First-principles data

Within Hartree-Fock, Ga$_3$Al$_3$P$_4$N$_2$ [P3m1, trigonal] is found to have a unit cell volume of 209.7 Å³, a number of atoms in the cell of 12 and a volume per atom of 17.48 Å³.

Within DFT-r2SCAN, PdGa [P213] is found to have a unit cell volume of 118.0 Å³ and a number of atoms in the cell of 8.

Within DFT-PBEsol, the calcium lanthanum yttrium carbide CaLaY$_2$C$_8$ [Imma, orthorhombic] is found to have a unit cell volume (48 atoms) of 701.9 Å³.

the indium tin selenide In$_2$SnSe [Fdd2, orthorhombic] was studied in DFT-r2SCAN, where its unit cell volume (Z = 8) equals 1062 Å³ and its volume per atom equals 33.18 Å³.